DFT-r2SCAN gives Cu3In (P63/mmc) an elastic stiffness constant C11 of 156 GPa, an elastic stiffness constant C12 of 109 GPa, an elastic stiffness constant C13 of 93.2 GPa, an elastic stiffness constant C33 of 223 GPa and an elastic stiffness constant C44 of 48.1 GPa.

DFT-r2SCAN gives CdBeO₂ (Pna2₁) an elastic stiffness constant C44 of 71.4 GPa, an elastic stiffness constant C55 of 48.2 GPa and an elastic stiffness constant C66 of 74.7 GPa.

DFT-r2SCAN predicts that BaSn(OH)6 (P21/c) has an elastic stiffness constant C11 of 64.4 GPa, an elastic stiffness constant C12 of 29.1 GPa, an elastic stiffness constant C13 of 32.3 GPa, an elastic stiffness constant C22 of 74.4 GPa, an elastic stiffness constant C23 of 30.0 GPa and an elastic stiffness constant C33 of 76.2 GPa.

DFT-r2SCAN gives La2RhPt3Zn4 (P-4m2) an elastic stiffness constant C11 of 147 GPa, an elastic stiffness constant C12 of 86.9 GPa, an elastic stiffness constant C13 of 111 GPa, an elastic stiffness constant C33 of 158 GPa, an elastic stiffness constant C44 of 16.5 GPa and an elastic stiffness constant C66 of 23.2 GPa.

DFT-r2SCAN gives LaRhCuGe2 (I-4m2) an elastic stiffness constant C11 of 179 GPa, an elastic stiffness constant C12 of 69.5 GPa, an elastic stiffness constant C13 of 91.6 GPa, an elastic stiffness constant C33 of 150 GPa, an elastic stiffness constant C44 of 47.9 GPa and an elastic stiffness constant C66 of 32.5 GPa.

DFT-r2SCAN gives Sr₂Cu₄Ge₃Sb (P4̄m2) an elastic stiffness constant C11 of 122 GPa, an elastic stiffness constant C12 of 46.5 GPa, an elastic stiffness constant C13 of 57.6 GPa, an elastic stiffness constant C33 of 121 GPa, an elastic stiffness constant C44 of 37.3 GPa and an elastic stiffness constant C66 of 38.3 GPa.

DFT-r2SCAN gives DyCd3 (Cmcm) an elastic stiffness constant C44 of 29.1 GPa, an elastic stiffness constant C55 of 44.1 GPa and an elastic stiffness constant C66 of 25.7 GPa.

DFT-r2SCAN gives Ni6GeTe2 (I4mm) an elastic stiffness constant C11 of 189 GPa, an elastic stiffness constant C12 of 60.1 GPa, an elastic stiffness constant C13 of 112 GPa, an elastic stiffness constant C33 of 169 GPa and an elastic stiffness constant C44 of 67.6 GPa.